Simulation summary

r²SCAN predicts that a disordered solid solution of Cu2Cd0.083Mg0.917SiSe4 in Pmn21, #31 has an average first-neighbour Cd–Se interatomic distance of 2.65 Å and an average first-neighbour Mg–Se interatomic distance of 2.59 Å.
r2SCAN+rVV10 gives NaBaSbSe3 in P21/c a 5p orbital population per Ba atom (occupied states) of 6.0, a VBM-referenced center of mass of the occupied Ba 5p partial DOS of -12.17 eV, a 5s orbital population per Sb atom (occupied states) of 1.8, a VBM-referenced center of mass of the occupied Sb 5s partial DOS of -8.51 eV, a 5p orbital population per Sb atom (occupied states) of 2.7 and a 4p orbital population per Se atom (occupied states) of 4.9.
r²SCAN gives Cu2Ir in C2/m, #12 a smallest copper–copper separation d_min of 2.48 Å and a smallest iridium–iridium separation d_min of 2.55 Å.
r²SCAN gives CaGeTe2 in R-3m, #166 (external pressure of 4 GPa) a lowest q = 0 optical phonon frequency ν_opt (minus sign if imaginary) of 75.70 1/cm, an average ε∞ of 12.56 and a direction-averaged n(0) of 3.545.